1. Bi4 Br1 N1 O4 (C2/m, #12): PET-OMat-S+D3(BJ) (machine-learned potential) unit cell volume (Z = 2) 361.5 Å³
2. Mo1 Nb1 S4 (Cm, #8): r2SCAN+D3(BJ) unit cell volume (Z = 2) 221.7 Å³
3. La1 Nb6 S8 (R-3, #148): DFT-PBE volume of the unit cell (hexagonal axes) 891.0 Å³, number of formula units Z 3
4. Nd(HCO2)(SO4)·H2O (P41): r2SCAN+rVV10 conventional cell volume (52 atoms) 548.1 Å³
5. Rb4Au4CdTl (C2/m): DFT (r2SCAN) cell volume V (20 atoms) 719.8 Å³
6. ilmenite-type ZnSnO$_3$: rigid-ion Morse (force field) cell volume V (hexagonal axes) 336.6 Å³, number of formula units Z 6
7. Hf4FeGa (P4/mcc): DFT-PBEsol unit cell volume (12 atoms) 222.0 Å³
8. B1 Sc9 (C2/m, #12): DFT (r2SCAN) unit cell volume (40 atoms) 908.8 Å³